First-principles data

Mg$_3$BiSb$_5$ in I2$_1$2$_1$2$_1$, temperature: 900, bands: hse06, carriers: electrons, doping: 19 by strained cells' stresses (r2SCAN+rVV10) → longitudinal modulus used as AMSET input 50 GPa
Cs2PbBr2Cl4 in I4/mmm by r2SCAN+rVV10 → Cl quadrupolar coupling constant C$_Q$ (absolute value) 33.3 MHz, highest Cl NQR frequency 16.7 MHz
lanthanum tantalate (LaTaO$_4$) in I4$_1$/a by DFT-r2SCAN → frequency of the highest phonon mode 835 cm⁻¹
HoNi9In2 in No. 127 by DFT-r2SCAN → distance between nearest nickel atoms 2.36 Å, first-neighbor distance r(Ni–In) 2.59 Å, first-neighbor distance r(Ho–Ni) 2.98 Å
SrPb$_2$O$_2$Cl$_2$ in C2/m, neutral Li in an interstitial position, simulation box of 28 atoms by DFT-HSE06 → calculated widest band gap in the vicinity of the Fermi level 3.123 eV, calculated energy gap between occupied and unoccupied states 0.000 eV
InAlTe3 in R3m, sheet, 1 layer by vdW-DF3-opt1 → cleavage energy E$_{cl}$ 0.4 J/m^2
SnGeO$_4$ in Cmmm, Al on the Sn site by DD-RSH-CAM (remark: further charges may be stable) → acceptor ionization energy (1-/0) 2.13 eV, transition level ε(1-/0) measured down from the CBM 2.14 eV
Sc$_4$Co$_2$Ga$_5$ in P2/m by DFT-r2SCAN → Sc 3d orbital occupancy per atom 1.9, centre of gravity of the occupied Sc 3d states with respect to the Fermi energy -1.90 eV, Co 3d orbital occupancy per atom 7.8, centre of gravity of the occupied Co 3d states with respect to the Fermi energy -2.03 eV, Ga 4s orbital occupancy per atom 1.2, centre of gravity of the occupied Ga 4s states with respect to the Fermi energy -6.39 eV